AMSET without the carriers' screening of phonons (r2SCAN's bands fitted to HSE06's, with spin-orbit coupling) predicts that ordered Mg$_3$As$_{1.5}$P$_{0.5}$ [No. 206] has a mobility of electrons at 900 K by AMSET of 30 cm²/(V s), a peak power factor with electrons at 900 K by AMSET of 14.1 μW/(cm K²), a Seebeck coefficient with 10¹⁹ electrons per cm³ at 900 K by AMSET of -352 μV/K, a mobility of electrons at 900 K by AMSET along the second-best axis of 30 cm²/(V s), a rate at which polar phonons scatter electrons in the pure crystal at 900 K of 167.3 per ps and a share of polar phonons in the pure crystal's scattering of electrons at 900 K of 98 %.